Computed values

Task: estimate the r2SCAN result for Ba2Ag3Al5 intermetallic [No. 72].
Answer: wavelength at the reflectance minimum 440 nm and reflectance at the dip 48 %

Q: What does r2SCAN give for the radium lanthanum platinum oxide Ra2LaPtO6 [No. 225]?
A: The wavelength at the reflectance minimum is 690 nm and the reflectance at the dip is 9 %.

Q: What does r2SCAN give for the lanthanum palladium zinc germanide La2Pd4Zn3Ge [No. 115]?
A: The wavelength at the reflectance minimum is 420 nm and the reflectance at the dip is 40 %.

Q: What does r2SCAN give for SmPdP [P63/mmc]?
A: The wavelength at the reflectance minimum is 410 nm and the reflectance at the dip is 33 %.

Task: estimate the r2SCAN result for Y2Cu2Ag [P4/mbm].
Answer: wavelength at the reflectance minimum 450 nm and reflectance at the dip 33 %

Q: What does r2SCAN give for Y3Ir intermetallic [No. 62]?
A: The wavelength at the reflectance minimum is 470 nm and the reflectance at the dip is 43 %.

Q: What does r2SCAN+rVV10 give for anti-Th3P4-type Pr4As3?
A: The wavelength at the reflectance minimum is 470 nm and the reflectance at the dip is 33 %.

Q: What does r2SCAN give for Y10Ge3Bi3 [P-62m]?
A: The wavelength at the reflectance minimum is 540 nm and the reflectance at the dip is 40 %.

Q: What does r2SCAN give for TiCuIn2 intermetallic [No. 123]?
A: The wavelength at the reflectance minimum is 450 nm and the reflectance at the dip is 42 %.

Q: What does r2SCAN give for Au2CuAl intermetallic [No. 123]?
A: The wavelength at the reflectance minimum is 480 nm and the reflectance at the dip is 53 %.

Task: estimate the r2SCAN result for the zirconium niobium molybdenum carbide Zr2NbMoC4 [No. 160].
Answer: wavelength at the reflectance minimum 460 nm and reflectance at the dip 38 %

Q: What does r2SCAN give for Zr2Si2SeS [P4mm]?
A: The wavelength at the reflectance minimum is 410 nm and the reflectance at the dip is 40 %.

Task: estimate the r2SCAN result for the hafnium zirconium antimonide HfZr3Sb4 [No. 156].
Answer: wavelength at the reflectance minimum 500 nm and reflectance at the dip 41 %

Task: estimate the r2SCAN+rVV10 result for GeTe2 [No. 72].
Answer: wavelength at the reflectance minimum 410 nm and reflectance at the dip 28 %

Q: What does r2SCAN give for Pt2Cu3Zn8 intermetallic [No. 12]?
A: The wavelength at the reflectance minimum is 440 nm and the reflectance at the dip is 49 %.

Task: estimate the r2SCAN result for SrCu2 intermetallic [No. 141].
Answer: wavelength at the reflectance minimum 650 nm and reflectance at the dip 55 %

Task: estimate the r2SCAN result for La2RhGa3 [Fmmm].
Answer: wavelength at the reflectance minimum 550 nm and reflectance at the dip 42 %

Q: What does r2SCAN give for CaPtSn3 intermetallic [No. 107]?
A: The wavelength at the reflectance minimum is 700 nm and the reflectance at the dip is 54 %.

Task: estimate the r2SCAN result for the barium silver tin germanide Ba2Ag4SnGe3 [No. 115].
Answer: wavelength at the reflectance minimum 480 nm and reflectance at the dip 34 %

Q: What does r2SCAN give for the thulium nickel silicide TmNi2Si2 [No. 139]?
A: The wavelength at the reflectance minimum is 480 nm and the reflectance at the dip is 36 %.

Q: What does r2SCAN give for the calcium copper zinc germanide Ca2Cu4ZnGe3 [No. 115]?
A: The wavelength at the reflectance minimum is 400 nm and the reflectance at the dip is 36 %.

Q: What does r2SCAN give for Sc5Ni4In [P4/mmm]?
A: The wavelength at the reflectance minimum is 610 nm and the reflectance at the dip is 36 %.

Task: estimate the r2SCAN result for CaC6 [P63/mmc].
Answer: wavelength at the reflectance minimum 720 nm and reflectance at the dip 66 %

Q: What does r2SCAN give for Mn3Al intermetallic [No. 225]?
A: The wavelength at the reflectance minimum is 540 nm and the reflectance at the dip is 34 %.

Q: What does r2SCAN give for Ca4Pd7Au6 [Im-3m]?
A: The wavelength at the reflectance minimum is 580 nm and the reflectance at the dip is 46 %.

Q: What does r2SCAN give for TaNb [Pm-3m]?
A: The wavelength at the reflectance minimum is 570 nm and the reflectance at the dip is 43 %.

Task: estimate the r2SCAN result for the yttrium nickel tin germanide Y3NiSn3Ge2 [No. 189].
Answer: wavelength at the reflectance minimum 450 nm and reflectance at the dip 50 %

Q: What does r2SCAN give for Zr6Ru5Zn intermetallic [No. 71]?
A: The wavelength at the reflectance minimum is 480 nm and the reflectance at the dip is 48 %.

Task: estimate the r2SCAN result for Sc3NiRh2Ga3 intermetallic [No. 189].
Answer: wavelength at the reflectance minimum 640 nm and reflectance at the dip 45 %

Q: What does r2SCAN give for the iron arsenide Fe2As [No. 129]?
A: The wavelength at the reflectance minimum is 480 nm and the reflectance at the dip is 42 %.

Q: What does r2SCAN give for Mg2RuIn intermetallic [No. 71]?
A: The wavelength at the reflectance minimum is 550 nm and the reflectance at the dip is 39 %.

Q: What does r2SCAN give for SrMgAgGa2 intermetallic [No. 44]?
A: The wavelength at the reflectance minimum is 650 nm and the reflectance at the dip is 49 %.